Calculated properties

PtSr₃Ba (space group I4mm, No. 107) / r2SCAN+rVV10 / 5d-projected local density of states at the Fermi level per eV per barium atom 0.73 / 4d-projected local density of states at the Fermi level per eV per strontium atom 0.49 / 5d-projected local density of states at the Fermi level per eV per platinum atom 0.046
Tl₃Sb₂AsTe₆ (space group C2/m, No. 12) / r2SCAN+rVV10 / m*_DOS (electrons) 0.11 m₀ / conduction band effective density of states Nc at 300 K 9.7e+17 cm^-3 / energy separation between the two lowest conduction bands 0.46 eV / effective mass (holes) 0.17 m₀ / mdh* 0.15 m₀ / effective density of states in the valence band at 300 K 1.4e+18 cm^-3
In2Sn3Bi2 (space group Pnnm) / r2SCAN+rVV10, from the optical spectrum / ħω_p (Drude) 5.25 eV
CaLa2Mg (space group P4mm) / DFT-r2SCAN / resistivity–mean free path product in the basal plane 13.93 10⁻¹⁶ Ω m² / c-axis resistivity–mean free path product 21.48 10⁻¹⁶ Ω m²
AlCu₂Fe₆ (space group R3̄, No. 148) / DFT-r2SCAN / modulus of rigidity (G) 67 GPa / modulus of elasticity 175 GPa
InCuLa₂S₅ (space group Cmc2₁, No. 36) / DFT-r2SCAN / ΔE_hull 40 meV per atom / cohesive energy (E_coh) 4.87 eV atom⁻¹ / crystallographic density Dx 5.29 g/cc
SnNiCu₄ (space group C2, No. 5) / DFT-r2SCAN / heat of formation 0.04 eV atom⁻¹
NbMgO₃F (space group C2/m, No. 12) / DFT-r2SCAN / inverse volume compressibility 119 GPa
Ga₂GeSe (space group I4̄2d, No. 122) / r2SCAN+rVV10 / maximum directional lattice thermal conductivity at 300 K from the Boltzmann transport equation with r2SCAN 10.75 W/m-K
amorphous Ni₀.₅W₀.₅ / DFT-r2SCAN (remark: a learned potential made the glass) / dens. 15.104 g/cc / average CN 12.34 / mean bond distance 2.663 Å / formation energy E_f 0.209 eV atom⁻¹
BaGeN₂ (space group Pbca, No. 61) / DFT-HSE06 / heat of formation -0.48 eV atom⁻¹
Sn₄Cu₄Pr₃ (space group Immm, No. 71) / DFT-r2SCAN / interband ε2 at 0.5 eV 29 / interband ε2 at 0.75 eV 22 / interband ε2 at 1 eV 19 / interband ε2 at 1.25 eV 27 / interband ε2 at 1.5 eV 22 / interband ε2 at 2 eV 18
TiNiSn(110)/MgTi₂O₅(001) / r2SCAN+rVV10 / work of separation 1.80 J m⁻² / minimum atom–atom distance between film and substrate 1.89 Å / dipole-induced potential shift at the interface 0.40 eV
HgMgTh (space group P6̄2m, No. 189) / DFT-r2SCAN / average partial charge on thorium by Bader partitioning 1.39 e / average partial charge on magnesium by Bader partitioning 1.37 e / average partial charge on mercury by Bader partitioning -2.76 e
BiCdSbF₈ (space group Cm, No. 8), using the MgBiSbF₈ cell parameters / HSE06+D3(BJ) / calculated Eg (direct) 5.805 eV
Sc3In3ZrSe8 (space group R-3m), Nb on Zr's site, in the growth that favours it most / r2SCAN+rVV10 with HSE06 band edges (remark: further charges may be stable) / defect formation energy with EF halfway between the VBM and CBM 0.89 eV
Mn₃Ti₅ (space group P4/mmm, No. 123) / DFT-r2SCAN / real part of the relative permittivity at 633 nm 7.1 / ε″(633 nm) 26
Zn2Al2S5 (space group P21), at 300 K / DFT-r2SCAN / frequency ω at which the normalized cumulative κL of 100 nm grains reaches 50% 57 1/cm / frequency ω at which the normalized cumulative κL of 100 nm grains reaches 90% 116 1/cm
Co₂Tb₃Ge₄ (space group C2/m, No. 12) / DFT-r2SCAN / Drude plasma frequency 2.17 eV / root-mean-square Fermi velocity 2.74 ×10⁵ m/s / electrical resistivity times electron MFP 31.2 ×10⁻¹⁶ Ω m² / plasma frequency along the direction where it is lowest 1.67 eV / maximum plasma energy ħω_p 2.53 eV / ρ0λ along the best axis 24.0 ×10⁻¹⁶ Ω m²
Ag₂Ba₂SeSF₂ (space group P4mm, No. 99) / DFT-r2SCAN / mean Bader basin volume V_Bader of Ag 19.6 Å^3 / mean Bader basin volume V_Bader of Ba 24.5 Å^3 / mean Bader basin volume V_Bader of Se 29.9 Å^3 / mean Bader basin volume V_Bader of S 26.7 Å^3 / mean Bader basin volume V_Bader of F 14.8 Å^3
amorphous Fe₀.₅₁Co₀.₁₇B₀.₃₂ / DFT-r2SCAN (remark: a learned potential made the glass) / mass density ρm 7.32 g/cc
CoBaF₅ (space group P2₁2₁2₁, No. 19) / r2SCAN+U / K/μ 1.81 / longitudinal wave speed cL 3.90 km/s / shear wave velocity 2.20 km/s / Debye velocity 2.45 km/s / ΘD 302 K / minimum lattice thermal conductivity 0.79 W/m-K
TaInCd₂N₄ (space group I4̄, No. 82) / DFT-HSE06 / heat of formation -0.20 eV atom⁻¹
Mn3(BO3)2 (space group Pnnm) / HSE06, on the structure from r2SCAN+U / high-frequency dielectric constant ε∞ 3.30
Mg4Pd5Al (space group P4/mmm) / DFT-r2SCAN / 4d-projected local density of states at the Fermi level per eV per palladium atom 0.17 / 3p-projected local density of states at the Fermi level per eV per aluminum atom 0.35
SrSb₄ (space group P2₁/c, No. 14) / HSE03 / calculated E_gap 0.65 eV
C₈H₈N₂S₂ (space group P2₁/c, No. 14) / r2SCAN + SOC / spin splitting of the valence band 0.00 meV / linear spin-splitting coefficient for holes 0.00 eV Å / SOC-induced conduction-band spin splitting 0.00 meV / conduction-band spin-splitting constant α 0.00 eV Å
SrGeTeO₆ (space group P312, No. 149), Cr-for-Te substitution (Cr_{Te}), at the chemical potential limit most favorable to the defect / r2SCAN with HSE06 band edges (remark: further charges may be stable) / defect formation energy with EF halfway between the VBM and CBM 2.45 eV
Pt₄Pd₇Nb (space group P1̄, No. 2) / DFT-r2SCAN / 4d-projected local density of states at the Fermi level per eV per niobium atom 0.39 / 4d-projected local density of states at the Fermi level per eV per palladium atom 0.80 / 5d-projected local density of states at the Fermi level per eV per platinum atom 1.15
Cd5ZnSeTe5 (space group Cm), neutral Cu interstitial, 36-atom cell, from the pure elements / MACE-MPA-0 (machine-learned potential) / formation enthalpy 1.09 eV
Tl₃Ac₂Ba (space group P4/mmm, No. 123) / DFT-r2SCAN / minimum Ac–Tl interatomic distance 3.53 Å / minimum Ba–Tl interatomic distance 3.74 Å
LiHS (space group Ama2), on the lattice of LiHSe / DFT-PBEsol / calculated Eg (direct) 3.317 eV